PBEsol gives MnTiSb2 (P-3m1) a conventional cell volume (Z = 1) of 80.10 Å³.